{"formula": "YTaO4(100) surface", "sg": "I41/amd", "xc": "r2SCAN", "surface ionization potential [eV]": 7.50}